Simulation summary

At the r2SCAN meta-GGA level, GaMn₃V₂ (Cmmm, no. 65) shows a m(V) of -2.09 μB and a m(Ga) of -0.09 μB.
According to r2SCAN + SOC, electrons in the conduction band of silver(I) hexafluoroantimonate (AgSbF₆) (Ia3̄, no. 206) has a highest power factor normalised by the relaxation time at 300 K of 3.2 ×10¹⁰ W/(m K² s), a highest power factor normalised by the relaxation time at 600 K of 8.6 ×10¹⁰ W/(m K² s) and a highest power factor normalised by the relaxation time at 900 K of 16 ×10¹⁰ W/(m K² s).
According to r2SCAN meta-GGA, Y3Pt4In2 (C2/m) has a volume of 22 Å3/atom.
At the HSE06 hybrid DFT level, trimanganese bis(orthophosphate) (Mn₃(PO₄)₂) (P2₁/c, no. 14) shows a max abs(m) in Mn atomic spheres of 4.29 μB.
According to the study of a defect in HSE06 (with r2SCAN+rVV10's lattice and size correction), a Pb self-interstitial in lead monosulfide (PbS) (Cmcm, no. 63) has an E_C − E_D (HSE06) of 0.35 eV and a HSE06-calculated depth ΔE of the deepest defect level from the closer of E_c and E_v of 0.38 eV.
According to r2SCAN + SOC, holes in ZnBe3Te4 (P-43m) has a highest power factor normalised by the relaxation time at 300 K of 5.8 ×10¹⁰ W/(m K² s), a highest power factor normalised by the relaxation time at 600 K of 17 ×10¹⁰ W/(m K² s) and a highest power factor normalised by the relaxation time at 900 K of 32 ×10¹⁰ W/(m K² s).
At the r2SCAN+rVV10 level, amorphous AlHfOx (Al:Hf = 87:13) (remark: a learned potential made the glass) shows a mass density ρ_m of 4.233 g/cm3, an elastic modulus (E) of 168.455 GPa, an average cation CN of 4.855, an average bond length d_avg of 1.863 angstrom and a formation energy of -3.296 eV per atom.
At the r2SCAN meta-GGA level, C₂GaSiTi₄ (P6̄m2, no. 187) shows an unscreened plasma frequency of 3.63 eV, a v_F,rms of 4.51 ×10⁵ m/s, a resistivity–mean free path product (ρλ) of 17.1 ×10⁻¹⁶ Ω m², a minimum plasma frequency of 2.99 eV, a plasma frequency along the direction where it is highest of 3.92 eV and a ρλ along the most favorable axis of 14.7 ×10⁻¹⁶ Ω m².